Computed values

Compound & Symmetry & Method & Result \\
\hline
FeNi$_7$ & Fm$\bar{3}$m, no. 225 & PBEsol & 300 K current-weighted mean free path of conduction electrons 66 nm; transport spin polarization P (majority minus minority) 87 % \\
Co$_5$Ga & C2/m, no. 12 & PBEsol & 300 K current-weighted mean free path of conduction electrons 25 nm; transport spin polarization P (majority minus minority) 90 % \\
Fe$_5$B$_3$ & I4/mcm, no. 140 & PBEsol & 300 K current-weighted mean free path of conduction electrons 3.0 nm; transport spin polarization P (majority minus minority) 22 % \\
EuTl$_3$ & P6$_3$/mmc, no. 194 & PBEsol & 300 K current-weighted mean free path of conduction electrons 4.8 nm; absolute value of the transport spin polarization 0.0 % \\